Computed values

Q: What does MACE-MPA-0+D3(BJ) (machine-learned potential) give for CdZnCl4 (C2/m, #12)?
A: The unit-cell volume is 275.8 Å³ and the number of formula units Z is 2.

Task: estimate the DFT (PBEsol) result for IrCo5Ni (I4mm).
Answer: unit-cell volume (14 atoms) 154.5 Å³

Task: estimate the r2SCAN+rVV10 result for Rb2HgTe (Fm-3m, #225).
Answer: unit-cell volume (16 atoms) 615.2 Å³

Task: estimate the r2SCAN meta-GGA result for CePaS4 (I4_1/amd, #141).
Answer: unit-cell volume 568.3 Å³, number of formula units Z 4 and volume per atom 23.68 Å³

Task: estimate the PET-MAD-S 1.6+D3(BJ) (machine-learned potential) result for MgZnO2 (Cm, #8).
Answer: unit-cell volume (24 atoms) 280.2 Å³ and volume per atom 11.68 Å³

Q: What does DFT (PBEsol) give for La2Y3SbO8I2 (I4mm, #107)?
A: The unit-cell volume (32 atoms) is 584.3 Å³.

Q: What does DFT (PBEsol) give for LuIr3Ga2 (P6/mmm, #191)?
A: The unit-cell volume is 99.66 Å³, the number of formula units Z is 1 and the volume per atom is 16.61 Å³.

Task: estimate the r2SCAN meta-GGA result for CaLaAuGa (F-43m, #216).
Answer: unit-cell volume (Z = 4) 408.8 Å³

Task: estimate the r2SCAN meta-GGA result for ZrFeRhTl (F-43m, #216).
Answer: unit-cell volume (16 atoms) 262.5 Å³ and volume per atom 16.41 Å³

Task: estimate the SevenNet-l3i5 (machine-learned potential) result for GaAlNAs (P3m1, #156).
Answer: unit-cell volume (Z = 1) 68.31 Å³ and volume per atom 17.08 Å³

Q: What does PET-MAD-S 1.6 (machine-learned potential) give for Ti6NbN7 (R-3m, #166)?
A: The unit-cell volume (hexagonal axes) is 407.7 Å³ and the number of atoms in the cell is 42.

Q: What does DFT (PBE) give for ScLaO3 (R3c, #161)?
A: The unit-cell volume (hexagonal axes) is 411.9 Å³ and the number of atoms in the cell is 30.

Q: What does DFT (PBEsol) give for Ba2InVO6 (P4/mmm, #123)?
A: The unit-cell volume (10 atoms) is 134.2 Å³.

Q: What does SevenNet-l3i5 (machine-learned potential) give for Pb5STe4 (R-3m, #166)?
A: The unit-cell volume (hexagonal axes, 30 atoms) is 1009 Å³.

Task: estimate the PET-OMat-S (machine-learned potential) result for YB6 (yttrium hexaboride) (Pm-3m, #221).
Answer: unit-cell volume (7 atoms) 68.86 Å³

Q: What does r2SCAN meta-GGA give for SnHPO3 (stannous phosphite) (Cc, #9)?
A: The unit-cell volume is 360.5 Å³ and the number of atoms in the cell is 24.

Task: estimate the r2SCAN meta-GGA result for LaCu4Al (Cmmm, #65).
Answer: unit-cell volume 194.6 Å³ and number of formula units Z 2

Q: What does r2SCAN meta-GGA give for SrZn3Sn2 (C2/m)?
A: The unit-cell volume is 567.4 Å³ and the number of formula units Z is 4.

Task: estimate the DFT (PBEsol) result for Pb2ZrSnO6 (P4mm, #99).
Answer: unit-cell volume (Z = 1) 140.6 Å³

Task: estimate the r2SCAN meta-GGA result for Mg2NCl (magnesium nitride chloride) (P3m1, #156).
Answer: unit-cell volume (4 atoms) 59.32 Å³

Q: What does r2SCAN meta-GGA give for U2RuC2 (I4/mmm)?
A: The unit-cell volume is 149.0 Å³, the number of atoms in the cell is 10 and the volume per atom is 14.90 Å³.

Q: What does PBE+D3 give for In2Ga3As5 (C2, #5)?
A: The unit-cell volume is 517.5 Å³ and the number of formula units Z is 2.

Q: What does DFT-LDA give for VWSi2 (Pmmm, #47)?
A: The unit-cell volume is 52.92 Å³ and the number of atoms in the cell is 4.

Q: What does DFT (PBEsol) give for MoNbCN (Pmm2, #25)?
A: The unit-cell volume (8 atoms) is 83.54 Å³.